DFT results

intermetallic VIn4 in Im-3m was studied in PBEsol+DMFT, where its electronic specific heat coefficient Cel/T equals 26.810 mJ/(mol K²).